First-principles data

Compound; Space group; Method; Result
Cu3MgFe2O8; R-3m, #166; r2SCAN+U; "unsigned quadrupole coupling constant (QCC) of Mg 1.53 MHz; maximum magnesium nuclear quadrupole resonance (NQR) frequency 0.460 MHz; EFG V_zz (Fe) 0.23 ×10²¹ V/m²; η_Q(Fe) 0.00"
NiPdTe6; R-3, #148; r2SCAN+rVV10; "unsigned quadrupole coupling constant (QCC) of Pd 21.5 MHz; maximum palladium nuclear quadrupole resonance (NQR) frequency 6.44 MHz; EFG V_zz (Te) -18.1 ×10²¹ V/m²; η_Q(Te) 0.82"
BaLa2Cu6; P6/mmm, #191; r²SCAN; "unsigned quadrupole coupling constant (QCC) of La 22.4 MHz; maximum lanthanum nuclear quadrupole resonance (NQR) frequency 4.80 MHz; EFG V_zz (Cu) 5.38 ×10²¹ V/m²; η_Q(Cu) 0.44; unsigned quadrupole coupling constant (QCC) of Cu 28.6 MHz; maximum copper nuclear quadrupole resonance (NQR) frequency 14.8 MHz"
ZnAl2VO6; C2/c; r2SCAN+U; "unsigned quadrupole coupling constant (QCC) of Al 4.85 MHz; maximum aluminum nuclear quadrupole resonance (NQR) frequency 1.31 MHz; EFG V_zz (V) -3.34 ×10²¹ V/m²; η_Q(V) 0.34; unsigned quadrupole coupling constant (QCC) of V 4.20 MHz; maximum vanadium nuclear quadrupole resonance (NQR) frequency 0.890 MHz"